{"compound": "AgPdSbSe3", "space_group": "P2_12_12_1", "system": "Mössbauer signal from 121Sb nuclei", "method": "r2SCAN+rVV10", "Sb isomer shift relative to InSb [mm/s]": -5.12, "Sb quadrupole interaction eQV_zz [mm/s]": 7.56, "Vzz at the Sb nucleus [×10²¹ V/m²]": -17.2, "EFG asymmetry parameter η at the Sb site": 0.50}
{"compound": "Y4SbAsS2", "space_group": "P2/m", "system": "Mössbauer signal from 121Sb nuclei", "method": "r²SCAN", "Sb isomer shift relative to InSb [mm/s]": 1.66, "Sb quadrupole interaction eQV_zz [mm/s]": -0.93, "Vzz at the Sb nucleus [×10²¹ V/m²]": 2.11, "EFG asymmetry parameter η at the Sb site": 0.28}
{"compound": "Zr4BiSbAs2", "space_group": "P-6m2", "system": "121Sb Mössbauer spectrum", "method": "r²SCAN", "Sb isomer shift relative to InSb [mm/s]": 1.43, "Sb quadrupole interaction eQV_zz [mm/s]": 1.80, "Vzz at the Sb nucleus [×10²¹ V/m²]": -4.11, "EFG asymmetry parameter η at the Sb site": 0.00}
{"compound": "Ca2Pt4Si3Sb", "space_group": "P-4m2", "system": "121Sb Mössbauer spectrum", "method": "r²SCAN", "Sb isomer shift relative to InSb [mm/s]": 1.09, "Sb quadrupole interaction eQV_zz [mm/s]": 7.27, "Vzz at the Sb nucleus [×10²¹ V/m²]": -16.6, "EFG asymmetry parameter η at the Sb site": 0.00}